Simulation summary

Within r2SCAN, Ba4In2P in I4/mmm is found to have an E_hull of 95 meV atom⁻¹, a cohesive energy of 3.02 eV/atom, a DOS at E_F of 0.58 per eV per atom, a band value of the electronic specific heat coefficient of 9.66 mJ/(mol K²) and a mass per unit volume of 5.01 g/cc. V5S2Se4Te4 in P3m1 (on the lattice of Sn5S2Se4Te4) was studied in PBEsol+DMFT, where its Sommerfeld parameter γ equals 290.1 mJ/(mol K²). Within r2SCAN, Nb12NiIn3 in Pmmm is found to have an E_hull of 55 meV atom⁻¹, a cohesive energy of 5.61 eV/atom, a DOS at E_F of 1.10 per eV per atom, a band value of the electronic specific heat coefficient of 41.4 mJ/(mol K²) and a mass per unit volume of 8.70 g/cc. Within r2SCAN, Ni7B3 in P63mc is found to have an E_hull of 15 meV atom⁻¹, a cohesive energy of 5.37 eV/atom, a DOS at E_F of 0.48 per eV per atom, a band value of the electronic specific heat coefficient of 11.4 mJ/(mol K²) and a mass per unit volume of 8.23 g/cc.